{"compound": "Al₄PAs₂Sb", "space_group": "R3m", "method": "DFT (r2SCAN)", "unit cell volume (hexagonal axes, 24 atoms) [Å³]": 571.1}
{"compound": "NdCuZn", "space_group": "Pnma", "method": "DFT (r2SCAN)", "unit cell volume [Å³]": 238.1, "number of formula units Z": 4}
{"compound": "Tl₂Sr₁₁Zn₂₃O₃₆", "space_group": "P1", "method": "hybrid DFT (HSE06)", "unit cell volume (72 atoms) [Å³]": 909.4, "volume per atom [Å³]": 12.63}
{"compound": "CdZnSeS", "space_group": "R3m", "method": "HSE06+D3", "unit cell volume (hexagonal axes, 12 atoms) [Å³]": 278.8, "volume per atom [Å³]": 23.23}
{"compound": "W₃GeO₈", "space_group": "Pmmm", "method": "DFT (PBEsol)", "unit cell volume (Z = 1) [Å³]": 129.0, "volume per atom [Å³]": 10.75}
{"compound": "Fr₄IBr₃", "space_group": "Im3̄m", "method": "r2SCAN+rVV10", "unit cell volume (16 atoms) [Å³]": 690.9, "volume per atom [Å³]": 43.18}
{"compound": "Sc₂NiCu₆", "space_group": "C2/m", "method": "DFT (r2SCAN)", "unit cell volume (18 atoms) [Å³]": 240.9, "volume per atom [Å³]": 13.38}
{"compound": "monoclinic yttrium nickelate perovskite", "method": "r2SCAN+U", "unit cell volume (Z = 4) [Å³]": 212.0}
{"compound": "SnSi2Ge2", "space_group": "Cm", "method": "hybrid DFT (HSE06)", "unit cell volume [Å³]": 475.8, "number of formula units Z": 4, "volume per atom [Å³]": 23.79}
{"compound": "MgZn₂Te₃", "space_group": "P3m1", "method": "SevenNet-0 (machine-learned potential)", "unit cell volume [Å³]": 186.8, "number of atoms in the cell": 6}
{"compound": "niobium(V) oxytriiodide", "space_group": "P4̄2₁m", "method": "r2SCAN+rVV10", "unit cell volume (Z = 4) [Å³]": 624.8}
{"compound": "Sc3VO4Cl4", "space_group": "Fmm2", "method": "r2SCAN+D3(BJ)", "unit cell volume (Z = 4) [Å³]": 858.0}